crystal  symmetry  method  result
TiV2S4Se2  P-3m1  vdW-DF2  cell volume (9 atoms) 193.4 Å³
Mg₄P₂BrCl  I4̄  r²SCAN  unit cell volume (16 atoms) 413.7 Å³
Pd₆AgAuZn₄  I4/mmm  r²SCAN  cell volume (Z = 2) 351.3 Å³; volume per atom 14.64 Å³
C₉H₁₃NOS₂  P2₁/m  r2SCAN+rVV10  cell volume (52 atoms) 482.6 Å³; volume per atom 9.280 Å³
NiNb₂S₄Te₂  C2/m  r2SCAN+D3(BJ)  cell volume (Z = 2) 381.7 Å³
CdPbSe₂  P4̄m2  GGA-PBEsol  volume of the unit cell (Z = 1) 133.2 Å³
InGa₃S₄  P3m1  PBE+D3(BJ)  cell volume V 181.7 Å³; number of formula units Z 1
CoPt  Pm3̄m  LAK  unit cell volume 29.02 Å³; number of formula units Z 1